Computed values

Formula & Symmetry & Case & Theory & Result \\
\hline
Ag$_2$TeO$_4$ & Fddd & - & r2SCAN & field gradient Vzz (Ag) 10.7 ×10²¹ V/m²; field gradient's asymmetry (Ag) 0.57; field gradient Vzz (Te) -0.92 ×10²¹ V/m²; field gradient's asymmetry (Te) 0.95; field gradient Vzz (O) 14.4 ×10²¹ V/m²; field gradient's asymmetry (O) 0.22 \\
AgCuAl2Te4 & I-4 & +3% biaxial strain in the (100) plane, other dimensions held & r2SCAN & lowest optical phonon at the zone centre (negative if imaginary) 47.45 cm⁻¹ \\
Ir$_6$Ru$_4$Sb$_{11}$Te$_9$ & P1 & - & r2SCAN+rVV10 & formation energy -0.42 eV per atom \\
NiAs-type AlAs & P6$_3$/mmc & - & PBEsol & density of states within about 0.4 eV of the Fermi level 0.240 states/eV per atom \\